First-principles data

tetragonal Li9Ag3As4 in I-42m, interstitial hydrogen atom (H_{i}) | the study of a defect (r2SCAN+rVV10, against HSE06's band edges) | defect's formation energy in mid-gap, under the growth that favours it: 1.12 eV
hexagonal CaTa4O11 in P6_322, interstitial hydrogen atom (H_{i}) | the study of a defect (r2SCAN, against HSE06's band edges) | defect's formation energy in mid-gap, under the growth that favours it: 0.13 eV
triclinic Ca4ZrN4 in P-1, yttrium-for-calcium substitution (YCa) | the study of a defect (r2SCAN, against HSE06's band edges) | defect's formation energy in mid-gap, under the growth that favours it: -0.10 eV
Ca3SbBO3 in P63/mmc, interstitial Cl | the study of a defect (r2SCAN, against HSE06's band edges, with one trapped carrier's self-interaction removed) | defect's formation energy in mid-gap, under the growth that favours it: 2.07 eV | interstitial's formation energy in mid-gap, from its element: -0.92 eV